{"compound": "Ta3Nb", "space_group": "Fm-3m", "method": "r²SCAN+rVV10", "D_calc [g/cm³]": 14.75, "energy above the convex hull of competing phases [meV/atom]": 9, "E_coh per atom [eV/atom]": 7.95, "D(E_F) [per eV per atom]": 1.26}
{"compound": "non-crystalline Hf0.61Zr0.23Mg0.16O1.6N0.16", "method": "r²SCAN+rVV10", "remark": "a learned potential made the glass", "material density [g/cm³]": 7.797, "Young's modulus [GPa]": 151, "mean number of nearest neighbours around a cation": 6.00, "average bond length [Å]": 2.105, "formation energy [eV/atom]": -3.42}
{"compound": "RhSCl", "space_group": "F-43m", "method": "DFT (r2SCAN)", "D_calc [g/cm³]": 4.47, "energy above the convex hull of competing phases [meV/atom]": 19, "E_coh per atom [eV/atom]": 3.98}
{"compound": "non-crystalline Al2O3–HfO2 (44.9 mol% Al2O3, 55.1 mol% HfO2)", "method": "r²SCAN+rVV10", "remark": "a learned potential made the glass", "material density [g/cm³]": 6.06}
{"compound": "As4Ga3K3", "space_group": "Pnna, #52", "system": "no spin", "method": "DFT (r2SCAN)", "D_calc [g/cm³]": 3.73, "E_coh per atom [eV/atom]": 2.80}
{"compound": "Ca2CuGe2As", "space_group": "R3m", "method": "DFT (r2SCAN)", "D_calc [g/cm³]": 4.62, "energy above the convex hull of competing phases [meV/atom]": 13, "E_coh per atom [eV/atom]": 3.85, "D(E_F) [per eV per atom]": 0.03}
{"compound": "ScSbO4", "space_group": "P21/c", "method": "DFT (r2SCAN)", "D_calc [g/cm³]": 5.40, "energy above the convex hull of competing phases [meV/atom]": -85, "E_coh per atom [eV/atom]": 5.55}
{"compound": "BaInSi2Y3", "space_group": "I4mm, #107", "method": "DFT (r2SCAN)", "D_calc [g/cm³]": 4.44, "energy above the convex hull of competing phases [meV/atom]": 182, "E_coh per atom [eV/atom]": 4.29, "D(E_F) [per eV per atom]": 0.33}
{"compound": "CuNaO6Ta2", "space_group": "P42/nmc, #137", "method": "DFT (r2SCAN)", "D_calc [g/cm³]": 8.13, "energy above the convex hull of competing phases [meV/atom]": 60, "E_coh per atom [eV/atom]": 6.35}
{"compound": "non-crystalline Al0.55Si0.45O0.83N0.6", "method": "r²SCAN+rVV10", "remark": "a learned potential made the glass", "material density [g/cm³]": 2.98}
{"compound": "AlBV", "space_group": "Cmcm, #63", "method": "DFT (r2SCAN)", "D_calc [g/cm³]": 4.541, "mean nearest-neighbour (NN) spacing [Å]": 2.091, "lattice constant a [Å]": 3.074, "b-axis lattice constant [Å]": 14.11, "unit-cell parameter c [Å]": 2.993, "average distance from the V site to its 6 nearest neighbors [Å]": 2.259}
{"compound": "Ge3Mn5", "space_group": "P63/mcm, #193", "method": "r²SCAN+rVV10", "D_calc [g/cm³]": 7.41, "energy above the convex hull of competing phases [meV/atom]": -36, "E_coh per atom [eV/atom]": 3.91, "D(E_F) [per eV per atom]": 0.40}
{"compound": "Sr2NiWO6", "space_group": "I4/m", "method": "r²SCAN+U", "D_calc [g/cm³]": 6.94, "energy above the convex hull of competing phases [meV/atom]": -33, "experiment": "Sr2NiWO6 (tetragonal double perovskite, I4/m): density = 6.97 g/cm³ (powder, nanostructure, 292 K, X-ray density, nanocrystalline, 49 nm crystallites, XRD Rietveld refinement)"}
{"compound": "Hf5Si3", "space_group": "P63/mcm, #193", "method": "DFT (r2SCAN)", "D_calc [g/cm³]": 11.05, "energy above the convex hull of competing phases [meV/atom]": 38, "E_coh per atom [eV/atom]": 6.51, "D(E_F) [per eV per atom]": 0.36, "experiment": "density = 10.83 g/cm³ (Mn5Si3 type)"}
{"compound": "AgAsSe3", "space_group": "Pc, #7", "system": "no spin", "method": "r²SCAN+rVV10", "D_calc [g/cm³]": 5.03, "E_coh per atom [eV/atom]": 2.88}
{"compound": "CaF3LaO4W", "space_group": "Cc, #9", "method": "DFT (PBEsol)", "D_calc [g/cm³]": 5.97, "energy above the convex hull of competing phases [meV/atom]": 89}
{"compound": "FrMoO3F", "space_group": "P4bm", "method": "r²SCAN+rVV10", "D_calc [g/cm³]": 6.28, "energy above the convex hull of competing phases [meV/atom]": -4}
{"compound": "LuScSe4", "space_group": "P4/nmm, #129", "system": "2 + 2 superlattice", "method": "DFT (r2SCAN)", "D_calc [g/cm³]": 6.993, "mean nearest-neighbour (NN) spacing [Å]": 2.838, "lattice constant a [Å]": 3.982, "unit-cell parameter c [Å]": 16.05, "avg. distance from Lu to its 9 NNs [Å]": 2.958, "avg. distance from Sc to its 9 NNs [Å]": 2.907}
{"compound": "OsTe4Ti2", "space_group": "Cm, #8", "method": "r²SCAN+rVV10", "D_calc [g/cm³]": 8.04, "E_coh per atom [eV/atom]": 4.57, "D(E_F) [per eV per atom]": 0.163}
{"compound": "O20Pb7Zr3", "space_group": "Cmmm, #65", "method": "DFT (r2SCAN)", "D_calc [g/cm³]": 8.23, "energy above the convex hull of competing phases [meV/atom]": 41, "E_coh per atom [eV/atom]": 4.84}
{"compound": "non-crystalline Te55Se38Ge7", "method": "r²SCAN+rVV10", "remark": "a learned potential made the glass", "material density [g/cm³]": 5.183, "Young's modulus [GPa]": 17.101, "average coordination number": 2.310, "average bond length [Å]": 2.630, "formation energy [eV/atom]": 0.052}
{"compound": "CuIn4N4", "space_group": "P-6m2, #187", "method": "DFT (r2SCAN)", "D_calc [g/cm³]": 6.40, "energy above the convex hull of competing phases [meV/atom]": 185, "E_coh per atom [eV/atom]": 3.52, "D(E_F) [per eV per atom]": 0.12}
{"compound": "GeSe3Tl", "space_group": "P31, #144", "method": "DFT (r2SCAN)", "D_calc [g/cm³]": 5.67, "energy above the convex hull of competing phases [meV/atom]": 32, "E_coh per atom [eV/atom]": 3.06}
{"compound": "TeS2", "space_group": "C2", "method": "r²SCAN+D4", "D_calc [g/cm³]": 3.85, "energy above the convex hull of competing phases [meV/atom]": 55}
{"compound": "MnO11P4", "space_group": "P-1, #2", "method": "r²SCAN+U", "D_calc [g/cm³]": 2.82, "energy above the convex hull of competing phases [meV/atom]": 5}
{"compound": "a-B20Fe60Ni20", "method": "DFT (r2SCAN)", "remark": "a learned potential made the glass", "material density [g/cm³]": 7.57}
{"compound": "GaAl3As4", "space_group": "P-4m2", "method": "DFT (r2SCAN)", "D_calc [g/cm³]": 4.09, "energy above the convex hull of competing phases [meV/atom]": 2, "E_coh per atom [eV/atom]": 3.72}
{"compound": "non-crystalline SiO2-Al2O3-SrO (molar ratio 89:4.7:6.3)", "method": "r²SCAN+rVV10", "remark": "a learned potential made the glass", "material density [g/cm³]": 2.44}
{"compound": "CdHgS4Zn2", "space_group": "I-42m, #121", "method": "r²SCAN+rVV10", "D_calc [g/cm³]": 5.37, "energy above the convex hull of competing phases [meV/atom]": 28, "E_coh per atom [eV/atom]": 2.93}
{"compound": "Al2Ba2Se5", "space_group": "C2/c, #15", "method": "r²SCAN+rVV10", "D_calc [g/cm³]": 4.45, "energy above the convex hull of competing phases [meV/atom]": 30, "E_coh per atom [eV/atom]": 4.52}
{"compound": "BIn6", "space_group": "P-1, #2", "method": "DFT (r2SCAN)", "D_calc [g/cm³]": 6.91, "E_coh per atom [eV/atom]": 2.89, "D(E_F) [per eV per atom]": 0.38}
{"compound": "amorphous Si78Sc13Ti9 oxide", "method": "a learned potential", "mass density ρ_m [g/cm³]": 2.384, "number density (ρ_N) [atoms/nm³]": 66.862, "mean cation co-ordination number": 4.192}